When rhombohedral Ba₂PI in R-3m is calculated with HSE06, the unit cell volume (hexagonal axes) is 488.8 Å³ and the number of atoms in the cell is 12.